Zn3MgSe2Te2 [Cm, #8]; PBEsol; unit-cell volume: 418.3 Å³; number of formula units Z: 2
WMoNbSSe5 [Cm, #8]; r2SCAN+D3(BJ); cell volume V (18 atoms): 368.2 Å³
SnMgLa2 [Fm-3m, #225]; r2SCAN; conventional cell volume: 490.1 Å³; number of formula units Z: 4
Bi2In2AuAg [F222, #22]; PET-MAD-S 1.6 (machine-learned potential); unit cell volume (24 atoms): 599.6 Å³; volume per atom: 24.98 Å³